Calculated properties

Ba2CuWO6 (I4/mmm, tetragonal) was studied in DFT (r2SCAN), where its VB1–VB2 splitting in the spin channel of the VBM equals 0.23 eV.
Within r2SCAN+U, BaCaVO(PO4)2 (P21/c, monoclinic) (600 K) is found to have a wavenumber below which vibrational modes carry 50% of the heat current of 51 cm-1 and a wavenumber below which vibrational modes carry 90% of the heat current of 355 cm-1.
Within DFT (r2SCAN), BaMg2PdGa (P4/mmm, tetragonal) is found to have a CIE L* of 77, an a* value of -3, a b* (CIELAB color) of -4 and a chroma C* of 5.
Within r2SCAN+rVV10, C10H14CuO4 (P21/c, monoclinic) is found to have a V/N of 8.6 Å³/atom.
Zn3BeTe4 (I-42m, tetragonal) was studied in r2SCAN+rVV10, where its computed direct band gap equals 2.36 eV and its computed SOC-corrected band gap equals 2.02 eV.
Within DFT (r2SCAN), D88 Zr5Si3 is found to have a ΔH_f of -0.87 eV per atom. Experiment gives Zr5Si3 (P63/mcm) a formation enthalpy of -146.7 kcal/mol (298 K).
Within r2SCAN with spin-orbit coupling, Na2Ti3O7 (P21/m, monoclinic) (at the r2SCAN geometry) is found to have a computed energy gap of 3.57 eV. In experiments on Na2Ti3O7 (P21/m), the optical gap is 3.7 eV (pristine, undoped, UV-vis diffuse reflectance).
Hf2WPd (P4/mmm, tetragonal) was studied in DFT (PBEsol), where its B_0 equals 175 GPa.
CsNaMoO4·2H2O (P212121, orthorhombic) was studied in DFT (r2SCAN), where its energy above the hull (EAH) equals 0.0 meV/atom, its E_coh per atom equals 4.31 eV per atom and its ρ equals 3.14 g/cm^3.
Within DFT (r2SCAN), Ba2Au4Ga3Ge (P-4m2, tetragonal) is found to have an electric field gradient V_zz at Ba of -1.15 ×10²¹ V/m², a Ba-site field-gradient asymmetry parameter of 0.76, a modulus of the barium nuclear quadrupole coupling e²Qq/h of 6.57 MHz, a highest-frequency Ba NQR line of 3.59 MHz, an electric field gradient V_zz at Ge of -7.33 ×10²¹ V/m² and a Ge-site field-gradient asymmetry parameter of 0.00.
Within HSE06 + SOC, hole carriers in CsH2AsO4 (Fdd2, orthorhombic) (remark: The holes are so heavy that they may hop rather than move in bands, which the calculation assumes) is found to have a Seebeck coefficient α for a doping density of 1e+18/cm³ at 900 K of 850 μV/K, a Seebeck coefficient α for a doping density of 1e+19/cm³ at 900 K of 652 μV/K, a Seebeck coefficient α for a doping density of 1e+20/cm³ at 900 K of 453 μV/K and a Seebeck coefficient α for a doping density of 1e+21/cm³ at 900 K of 254 μV/K.
Within DFT (r2SCAN), the (131) surface of Sc2Zn (Cmcm) is found to have an electron work function of 3.67 eV.
Within r2SCAN+U, LuCu6Ta7O22 (C2) is found to have a ρ of 8.32 g/cm^3 and an energy relative to the most stable decomposition products of 43 meV/atom.
Within r2SCAN+rVV10 with HSE06 band edges, 1L BiOI/NbN (100) (remark: this method failed a lab check: a barrier's change between two contacts, against spectra) is found to have a barrier height Φ_Bp of 2.841 eV.
Ba8PdBi5 (I-4, tetragonal) was studied in r2SCAN+rVV10, where its closest Ba–Pd contact distance equals 3.39 Å and its closest Ba–Bi contact distance equals 3.50 Å.
Within r2SCAN+D3(BJ), C2Cl4S2 (P21/c, monoclinic) (at p = 6 GPa) is found to have a frequency of the lowest Γ-point optical mode (negative values denote imaginary frequencies) of 66.49 cm-1.
Within hybrid DFT (HSE06), HgZnSn2P4 (I-4, tetragonal) is found to have a computed energy gap of 1.03 eV.
Ta2V2WMo (P4mm, tetragonal) was studied in DFT (r2SCAN), where its ΔH_f equals -0.07 eV per atom.
Within DFT (r2SCAN), Cs2IrO2F4 (C2/m) is found to have an electron occupation of the 2p subshell per fluorine atom of 5.6 and a fluorine 2p band centre (filled states only, valence band top at zero) of -4.60 eV.
CaCu2O2 (I41/amd) was studied in r2SCAN + SOC, where its ratio of electrical conductivity to relaxation time at 900 K without doping equals 0.00033 ×10¹⁸ per Ω m s.
Os (0001) in contact with CaF2 (111) (fluorite structure) was studied in r2SCAN+rVV10 with HSE06 band edges, where its barrier height Φ_Bn equals 3.98 eV.
Gd3AlO (Pm-3m, cubic) was studied in DFT (r2SCAN), where its Fermi-level density of states equals 0.36 per eV per atom.
Within AMSET (on r2SCAN's bands), Zn4Ga5Al3O16 (R-3m, rhombohedral) (wavelength: 213, thickness: 1000, diameter: 30, bias: 2, gap: HSE06, bands: semilocal) is found to have an electron mobility (μ_e) in the PD of 276.8 cm² V⁻¹ s⁻¹ and a mobility μ_p of holes in the photodiode material of 20.0 cm² V⁻¹ s⁻¹.
Bi2Se2S (Immm, orthorhombic) was studied in r2SCAN+rVV10, where its electric field gradient V_zz at S equals -12.0 ×10²¹ V/m², its S-site field-gradient asymmetry parameter equals 0.05, its modulus of the sulfur nuclear quadrupole coupling e²Qq/h equals 20.1 MHz and its highest-frequency S NQR line equals 10.0 MHz.